Formula, Space group, Theory, Result
KAu (potassium auride), "Pm-3m, cubic", r2SCAN+rVV10, unit cell volume (2 atoms) 57.80 Å³
La3Nb2Ge2, "I4/mmm, tetragonal", r²SCAN, volume of the unit cell 367.1 Å³; number of atoms in the cell 14
alpha-Sn, Fd-3m, r²SCAN, unit cell volume 282.9 Å³; number of atoms in the cell 8
Mn3AuZn2, "Cmmm, orthorhombic", GGA-PBEsol, conventional cell volume (12 atoms) 166.1 Å³
Ba2Ag4InSn3, "P-4m2, tetragonal", r2SCAN+rVV10+SOC, unit cell volume (Z = 1) 262.1 Å³
La3Au7Ge4, "C2/m, monoclinic", r²SCAN, unit cell volume (Z = 2) 587.7 Å³
AuSn4Sb, "R-3m, rhombohedral", PET-OMat-S (machine-learned potential), "unit cell volume (hexagonal axes, 18 atoms) 521.9 Å³; volume per atom 28.99 Å³"
Ba2Pt3, "Cmce, orthorhombic", r²SCAN, cell volume V (20 atoms) 504.6 Å³
Sr2NiAg, "Amm2, orthorhombic", r²SCAN, volume of the conventional unit cell (Z = 2) 228.2 Å³
GaAlAsSb, "Pmm2, orthorhombic", MACE-MPA-0 (machine-learned potential), volume of the unit cell 211.1 Å³; number of formula units Z 2; volume per atom 26.38 Å³
In2Si2O7, C2/m, SevenNet-l3i5 (machine-learned potential), cell volume V (22 atoms) 273.1 Å³
BeAl2O4, R-3m, HSE, unit cell volume (hexagonal axes) 679.6 Å³; number of formula units Z 12; volume per atom 8.090 Å³
rhombohedral lanthanum gallate, -, HSE, unit cell volume (hexagonal axes) 352.5 Å³; number of atoms in the cell 30; volume per atom 11.75 Å³
BaEu4Y4, "I4/mmm, tetragonal", SevenNet-0 (machine-learned potential), cell volume V (18 atoms) 698.9 Å³; volume per atom 38.83 Å³
Ba2Ca4SeS5, "C2/m, monoclinic", SOGGA, unit cell volume (Z = 2) 623.6 Å³
PdPtAuZn, I4/mmm, LDA, unit cell volume (16 atoms) 231.5 Å³
NaSi (sodium silicide), "P3m1, trigonal", rev-vdW-DF2, unit cell volume 103.9 Å³; number of formula units Z 2
KPd2Sb, "Pnma, orthorhombic", r²SCAN, unit cell volume (16 atoms) 369.1 Å³
HgHfF6, "R-3, rhombohedral", GGA-PBEsol, "volume of the conventional unit cell (hexagonal axes, Z = 3) 444.2 Å³"
Al2Ti3O9, C2/c, r²SCAN, volume of the unit cell 546.0 Å³; number of formula units Z 4
Li5Ni4FeO10, "C2/m, monoclinic", r2SCAN+U, unit cell volume (Z = 2) 340.8 Å³
Sc6BiSb3Te2, "C2, monoclinic", r²SCAN, cell volume V (24 atoms) 617.8 Å³
InSnBi, "F-43m, cubic", GGA-PBEsol, unit cell volume 376.7 Å³; number of formula units Z 4
La2MnAl8, "P4/mmm, tetragonal", GGA-PBE, unit cell volume 224.2 Å³; number of formula units Z 1